## C12H19NO3 (P1, triclinic)
r2SCAN+rVV10 results
electron effective mass m*: 8.00 m_e

## AcUZrS6 (P-31c)
r2SCAN+rVV10 results
electron effective mass m*: 7.00 m_e

## K6OSe2 (P-3m1, trigonal)
r2SCAN+rVV10 results
electron effective mass m*: 0.36 m_e

## hafnium zirconium oxide (HfZrO4) (P-4m2, tetragonal)
rev-vdW-DF2 results
electron effective mass m*: 0.88 m_e

## C16H14N4S2 (Pc, monoclinic)
r2SCAN+rVV10 results
electron effective mass m*: 2.00 m_e

## Zr2WO4(PO4)2 (Pbcn, orthorhombic)
DFT-r2SCAN results
electron effective mass m*: 3.40 m_e

## Nb-Ir-Sn compound NbIrSn (F-43m, cubic)
DFT-PBEsol results
electron effective mass m*: 0.22 m_e

## lithium terbium bismuth selenide (Li4Tb3BiSe8) (R-3m, rhombohedral)
DFT-r2SCAN results
electron effective mass m*: 0.58 m_e

## Be3HgTe3S (R3m, rhombohedral)
DFT-r2SCAN results
remark: doubtful
electron effective mass m*: 0.16 m_e

## BaFCl (P4/nmm)
WC results
electron effective mass m*: 0.54 m_e

## cesium palladium selenide (Cs2PdSe2) (Pbam, orthorhombic)
DFT-PBEsol results
electron effective mass m*: 0.67 m_e

## barium yttrium manganese sulfide (Ba2YMnS5) (Cmc2_1, orthorhombic)
r2SCAN+rVV10 results
electron effective mass m*: 3.00 m_e